DFT results

Formula & Space group & Method & Result \\
\hline
Al2Ni3Ca & No. 191 & r²SCAN+rVV10 & mean energy of a set of vacancies 1.72 eV \\
ScMgAu2Al2 & P-3m1 & DFT (r2SCAN) & unscreened plasma energy of free electrons 5.58 eV; least unscreened plasma energy over polarisations 4.99 eV; lowest plasmon 13.34 eV; plasmonic quality −ε1/ε2 at 633 nm 0.20; sunlight absorbed by an opaque piece 40 %; daylight through a 10 nm film 32 % \\
CeThS4 & P4/mmm & r²SCAN with spin–orbit coupling & valence spin splitting 0.00 meV; valence spin splitting coefficient α 0.00 eV Å; conduction spin splitting 0.00 meV; conduction spin splitting coefficient α 0.00 eV Å \\
MnSr2TeO6 & No. 87 & r²SCAN+U & electron density of states mass 0.43 m_e; effective density of conduction states at 300 K 7.1e+18 per cm³; distance to the next conduction band of its spin 1.70 eV; hole mass 1.1 m_e; hole density of states mass 2.5 m_e; effective density of valence states at 300 K 9.9e+19 per cm³ \\